Formula & System & Functional & Midgap formation energy [eV] \\
\hline
B1 PbTe & F substituting for Te, under the most favorable growth conditions for the defect & r²SCAN+rVV10 with HSE06 band edges & 1.01 \\